Calculated properties

formula, space group, functional, dω_max/dP [cm-1/GPa], mode Grüneisen parameter γ(ω_max), "lowest mode Grüneisen parameter γi, excluding modes below 50 cm-1", bulk modulus [GPa]
V3Sn, Pm-3n, r2SCAN meta-GGA, 1.9, 0.90, 0.9, 117